TlHgF3 (R3c) by DFT-HSE06 → calculated band gap 3.84 eV
cubic C (Fd-3m), (001) plane strained biaxially by -1.6% by DFT-PBEsol → energy relative to the unstrained cell 11.10 meV/atom, mean in-plane stress, positive in tension -19.91 GPa
tetragonal Th$_{3}$Ti$_{2}$N$_{6}$ (I4/mmm) by DFT-r2SCAN → resistivity at 300 K of a square wire 8 nm wide in r2SCAN 98.6 μΩ cm
scheelite-type HfGeO$_{4}$ (001), d$_{slab}$ = 10.6 Å by DFT-PBE → calculated smallest direct gap 3.769 eV
Hf3Ta3BC5 (Cm), +0.8% biaxial strain in the (001) plane by DFT-PBEsol → calculated band gap 0.00 eV
cubic RbCaAs (F-43m) by r²SCAN+rVV10 → formation energy -0.61 eV/atom
BaSrRu2O6 (Imm2) by SevenNet-0 (machine-learned potential) → lowest optical phonon at the zone centre (negative if imaginary) 47.26 cm⁻¹
monoclinic Bi$_{2}$AlSe$_{4}$Br (C2/m) by r²SCAN+D4 → density-of-states mass of the electrons 0.57 mₑ, electrons' least distance to the next band, among the states near their edge 0.59 eV, electron mass in the lightest direction 0.21 mₑ, electron mass in the heaviest direction 0.67 mₑ, electrons' distance to the next band at their edge 0.78 eV, density-of-states mass of the holes 0.86 mₑ
cubic Rb$_{3}$VO$_{4}$ (I-43m) by DFT-r2SCAN → magnetic moment 0.00 μB/atom
L12 ScAl3 (Pm-3m), at 2.5 GPa by DFT-r2SCAN → calculated band gap 0.00 eV
cubic BaCl$_{2}$ (Fm-3m), at 4 GPa by GW (G0W0@PBE) → calculated band gap 8.05 eV
trigonal Ca$_{3}$TeBr$_{4}$ (P-3m1), temperature: 300, carriers: holes, doping: 19 by AMSET in r²SCAN with spin-orbit coupling → mobility of holes at 300 K by AMSET 15 cm²/(V s), Seebeck coefficient with 10¹⁹ holes per cm³ at 300 K by AMSET 271 μV/K
LiBGeO4 (I-4), at 3 GPa by DFT (LDA) → calculated band gap 4.72 eV
monoclinic WI$_{2}$Cl$_{4}$ (Cm) by HSEsol → calculated band gap 1.14 eV
tetragonal TiTaH$_{3}$ (P4/nmm) by DFT-r2SCAN → formation energy -0.40 eV/atom
trigonal Zr$_{2}$CN (P-3m1) by DFT-r2SCAN → density of states within about 0.2 eV of the Fermi level 0.300 states/eV per atom, mean Fermi velocity 5.357 10⁵ m/s, Drude plasma energy (mean over directions) 4.378 eV, Drude plasma energy (in the basal plane) 3.653 eV, Drude plasma energy (along c) 5.551 eV, resistivity times mean free path, ρλ (mean over directions) 14.59 10⁻¹⁶ Ω m²